DFT results

When fluoroperovskite CaCsF3 is calculated with DFT (r2SCAN), the mean energy of the filled cesium p states is -4.29 eV.